DFT results

PbBiInCl6 (P-31c) was studied in r2SCAN shifted to the HSE06 gap + SOC, where its theoretical blueshift of the absorption onset from the bandgap equals 0.05 eV, its direct-transition absorption onset at α = 10 × 10⁴ cm⁻¹ equals 2.72 eV, its 589 nm absorption coefficient due to k-conserving transitions equals 0.70 per μm and its η_max of an ideal 0.5 μm thick solar cell (direct transitions only) equals 18.7 %.